Calculated properties

DFT-PBEsol predicts that RhVTi$_{2}$ (P4/mmm, no. 123) has a lowest zone-center optical phonon frequency (negative if imaginary) of 161.7 1/cm.
DFT-PBEsol gives In$_{4}$HgSb$_{4}$S (R3m, no. 160) (+2% strain along [1$\bar{1}$00], no Poisson relaxation) a lowest zone-center optical phonon frequency (negative if imaginary) of 13.98 1/cm.
MACE-MPA-0 (machine-learned potential) predicts that PbGe$_{8}$Si$_{3}$ (P3m1, no. 156) (+2.25% [1$\bar{1}$00]/[11$\bar{2}$0] shear strain) has a lowest zone-center optical phonon frequency (negative if imaginary) of 33.06 1/cm.
HISS predicts that AlLi$_{2}$BSe$_{4}$ (I$\bar{4}$, no. 82) has a lowest zone-center optical phonon frequency (negative if imaginary) of 87.52 1/cm.
DFT (r2SCAN) gives Ta$_{2}$BiInO$_{8}$ (P$\bar{1}$, no. 2) (ε$_{biax}$ = +1.6% in the (001) plane) a lowest zone-center optical phonon frequency (negative if imaginary) of 47.13 1/cm.
optB86b-vdW predicts that CuV (P4/mmm, no. 123) has a lowest zone-center optical phonon frequency (negative if imaginary) of 191.1 1/cm.
DFT-PBEsol gives Ni$_{2}$PtCo$_{3}$W$_{2}$ (Pmm2, no. 25) a lowest zone-center optical phonon frequency (negative if imaginary) of 99.86 1/cm.
PET-OMat-S (machine-learned potential) gives Zn$_{4}$STe$_{3}$ (P3m1, no. 156) a lowest zone-center optical phonon frequency (negative if imaginary) of 32.47 1/cm.